DFT results

- orthorhombic Y<sub>3</sub>Co<sub>2</sub>Sn<sub>7</sub> (space group No. 65): r2SCAN meta-GGA g(E<sub>F</sub>) 0.54 per eV per atom
- La3U2Tc4 (space group C2/m): r2SCAN meta-GGA unscreened free-carrier plasma energy ħω_p 2.05 eV, minimum unscreened ħω_p over polarizations 1.71 eV, lowest volume plasmon energy E<sub>p</sub> 14.67 eV, Q<sub>LSP</sub> (−ε′/ε″) at 633 nm 0.04, solar energy absorption of an opaque layer 40 %, T<sub>vis</sub> of a 10 nm film 18 %
- BaLaAgTeSe2 (space group Cmcm): r²SCAN+rVV10 VBM-referenced center of mass of the occupied Se 4p partial DOS -1.91 eV
- monoclinic Ca<sub>2</sub>PtRhSi<sub>2</sub> (space group No. 11), -0.75% biaxial strain in the (001) plane: r2SCAN meta-GGA V/N 19.6 Å^3/atom
- ErRhGe (space group Pnma): r2SCAN meta-GGA V<sub>zz</sub> at the Rh nucleus 5.30 ×10²¹ V/m², η<sub>Q</sub>(Rh) 0.48, V<sub>zz</sub> at the Ge nucleus 3.71 ×10²¹ V/m², η<sub>Q</sub>(Ge) 0.51, unsigned quadrupole coupling constant (QCC) of Ge 17.6 MHz, maximum germanium nuclear quadrupole resonance (NQR) frequency 2.86 MHz
- cubic NbIr<sub>7</sub> (space group No. 225): GGA-PBEsol Poisson's ratio from the Hill-averaged bulk and shear moduli 0.245, aggregate compressional wave velocity V<sub>P</sub> 5.637 km/s, polycrystalline shear wave velocity 3.276 km/s, Debye characteristic temperature from elastic data 445.5 K
- orthorhombic TlAgS (space group No. 62): r2SCAN meta-GGA V/N 24.3 Å^3/atom
- Sr2Ca2As2O (space group I4/mmm): r²SCAN + spin-orbit coupling undoped electrical conductivity over relaxation time along the a axis at 900 K 0.0018 ×10¹⁸ per Ω m s, intrinsic electrical conductivity in the c direction divided by the relaxation time at 900 K 0.00033 ×10¹⁸ per Ω m s
- rhombohedral LiLa<sub>2</sub>Al<sub>3</sub> (space group No. 166): r2SCAN meta-GGA unscreened free-carrier plasma energy ħω_p 4.13 eV, minimum unscreened ħω_p over polarizations 2.91 eV, lowest volume plasmon energy E<sub>p</sub> 12.35 eV, Q<sub>LSP</sub> (−ε′/ε″) at 633 nm 0.14, solar energy absorption of an opaque layer 36 %, T<sub>vis</sub> of a 10 nm film 17 %
- orthorhombic CaTi<sub>3</sub>O<sub>7</sub> (space group No. 62): r²SCAN shifted to the HSE06 gap lowest photon energy with direct absorption coefficient α<sub>dir</sub> ≥ 1 μm⁻¹ 4.66 eV, calculated offset of the absorption onset above the band gap 0.02 eV, lowest photon energy with direct absorption coefficient α<sub>dir</sub> ≥ 10 μm⁻¹ 5.95 eV, α<sub>direct</sub> at λ = 589 nm 0.00 per μm, ideal solar cell efficiency for a 0.5 μm thick absorber with direct absorption only 0.0 %
- monoclinic La<sub>3</sub>IrC<sub>4</sub> (space group No. 12): r2SCAN meta-GGA ω<sub>p</sub> 2.09 eV, root-mean-square Fermi velocity 3.95 ×10⁵ m/s, resistivity–mean free path product (ρλ) 46.6 ×10⁻¹⁶ Ω m², lowest plasma frequency ω<sub>p</sub> 1.71 eV, ω<sub>p</sub>,max 2.69 eV, electrical resistivity times electron mean free path (ρ·λ) for transport along the best axis 29.6 ×10⁻¹⁶ Ω m²
- orthorhombic ScTi<sub>2</sub>N<sub>2</sub> (space group No. 71), (105) face: r2SCAN meta-GGA surface energy γ 1.85 J/m2
- Fe(NH3)2C2O4 (space group C2/c): r²SCAN+U+rVV10 shifted to the HSE06 gap n (λ = 589 nm, E at 26° to a) 1.53, refractive index n<sub>b</sub> at 589 nm 1.63, 589 nm refractive index for polarization 12° off the c-axis 1.71
- CdAg2GeSSe3 (space group P1): GGA-PBEsol E<sub>form</sub> -0.27 eV/atom
- tetragonal YCoNiGe<sub>2</sub> (space group No. 119): r2SCAN meta-GGA magnetisation μ<sub>0M</sub> 0.21 T, spin polarisation at the Fermi level 2 %
- orthorhombic Ti<sub>2</sub>FeB<sub>2</sub> (space group No. 65): r2SCAN meta-GGA antiferromagnetic transition temperature 450 K, mean-field estimate of the ordering temperature 657 K, T<sub>CW</sub> 591 K, highest magnon speed 23 km/s